Q: What does r²SCAN+rVV10 shifted to the HSE06 gap give for C₄H₁₂N₁₈O₄Zn (space group No. 14)?
A: The direct optical absorption onset E_onset at 1 μm⁻¹ is 4.84 eV, the theoretical E_onset − Eg is 0.00 eV, the direct optical absorption onset E_onset at 10 μm⁻¹ is 5.14 eV, the direct absorption coefficient at 589 nm is 0.00 per μm and the ideal solar cell efficiency η (thickness L = 0.5 μm, direct absorption) is 0.0 %.

Task: estimate the r²SCAN+rVV10 result for F-43m ZnS(100) on Fdd2 TiP2S6(100).
Answer: interface separation energy 0.17 J/m2, d_min (film–substrate) 2.43 angstrom and interfacial dipole energy 0.58 eV

Q: What does DFT-r2SCAN give for Nb3Sb(PO4)6 (space group R3)?
A: The maximum e33 over all directions is 0.53 C/m², the largest longitudinal piezoelectric charge coefficient is 9.0 pC/N, the highest shear-mode piezoelectric charge coefficient is 18.3 pC/N, the absolute value of the hydrostatic piezoelectric charge coefficient is 1.7 pC/N, the piezoelectric voltage constant g33 maximized over crystal orientation is 67.4 mV m/N and the largest squared thickness coupling factor is 1.9 %.

Task: estimate the DFT-r2SCAN result for TaNbFe (space group No. 46).
Answer: volume 15.8 A^3/atom

Q: What does r²SCAN+U give for Ni5P6TeO24 (space group R3)?
A: The elastic stiffness constant C11 is 194 GPa, the elastic stiffness constant C12 is 79.7 GPa, the elastic stiffness constant C13 is 75.7 GPa, the elastic stiffness constant C33 is 191 GPa, the elastic stiffness constant C44 is 49.3 GPa and the elastic stiffness constant C14 is 1.9 GPa.

Task: estimate the DFT-r2SCAN result for InGa3O6 (space group P-1).
Answer: E_hull 12 meV per atom, atomization energy per atom 4.81 eV per atom and crystallographic density Dx 6.13 g/cm³

Task: estimate the DFT-r2SCAN result for La₃NiSn₇ (space group No. 38).
Answer: density of states at the Fermi level with spin-orbit coupling 0.41 per eV per atom

Q: What does HSE06 with spin–orbit coupling give for holes in NH₄GaF₄ (space group No. 140)?
A: The Seebeck coefficient at 300 K and a carrier concentration of 1e+21 cm⁻³ is 128 μV K⁻¹.